Calculated properties

double perovskite MgLa<sub>2</sub>GeO<sub>6</sub> (+1% [11-20] uniaxial strain) was studied in PBEsol, where its σ (uniaxial, tension positive) equals 2.240 GPa.